DFT results

Crystal  Space group  Case  measured  Functional  Remark  Result
Fe3(SO4)2(OH)5·2H2O  P1, #1  -  -  r2SCAN+U+rVV10 and HSE06  signs depend on the cell's orientation  piezoelectric constant e31 0.08 C/m²; piezoelectric constant e32 0.11 C/m²; piezoelectric constant e33 0.27 C/m²; piezoelectric constant e34 0.01 C/m²; piezoelectric constant e35 0.16 C/m²; piezoelectric constant e36 -0.03 C/m²
ScTi2N3  P-3m1, #164  -  -  DFT (r2SCAN)  -  mean linear thermal expansion coefficient at room temperature within the full quasi-harmonic approximation (r2SCAN) 7.4 10⁻⁶/K; percentage of the positive CTE contribution offset by negative-Grüneisen modes at room temperature (r2SCAN) 0.00 %
HgTe  F-43m, #216  hole-type charge carriers  -  HSE06+SOC  -  maximum power factor divided by relaxation time at 600 K with a Seebeck coefficient magnitude of at least 100 μV/K 11 ×10¹⁰ W/(m K² s); maximum power factor divided by relaxation time at 900 K with a Seebeck coefficient magnitude of at least 100 μV/K 24 ×10¹⁰ W/(m K² s)
BaSrAg4  Immm, #71  -  -  HISS  -  mean atomic volume 29 Å³ per atom
Al2PAs  P-4m2, #115  keeping the Ga2PAs lattice  -  DFT-PBEsol  -  theoretical bandgap 1.3 eV
GdRhPt  Imma, #74  -  -  DFT (r2SCAN)  -  Vzz at the Rh nucleus -7.91 ×10²¹ V/m²; (Vxx − Vyy)/Vzz at the Rh site 0.17
Im-3m Fe(100) on P4mm BaTiO3(100)  -  -  -  r2SCAN+rVV10 with HSE06 band edges  this method failed a lab check: a barrier's change between two metals on one substrate  electron injection barrier 0.82 eV; hole injection barrier 2.46 eV
Co2Pd3Fe  Pmm2, #25  -  -  EAM (force field)  without LO-TO splitting  highest optical phonon frequency at Γ 253 1/cm
Ba2PI  R-3m, #166  -  -  the study of doping limits (r2SCAN, against HSE06's band edges)  -  p-type doping limit above the VBM 0.68 eV; depth of the n-type pinning level below the bottom of the conduction band -0.96 eV
Tb  P6_3/mmc, #194  -  Tb (α, P63/mmc): bulk modulus = 38.7 GPa (298 K)  DFT (r2SCAN)  4f moments left out  logarithmic volume derivative of the magnetic moment 1.52; bulk modulus 38.5 GPa
Mo3N2Cl11  Pca2_1, #29  -  -  r2SCAN+U+rVV10  -  net magnetization 0.1 μB per atom
Al7Te10  R32  -  -  r2SCAN+rVV10 and r2SCAN  -  frequency of the most intense Raman mode 144 1/cm; area percentage of the strongest Raman peak 21; scattering efficiency of the most intense Raman band 2000 ×10⁻⁹ per cm per sr; total Raman scattering efficiency 9300 ×10⁻⁹ per cm per sr; Tr(ε∞)/3 6.98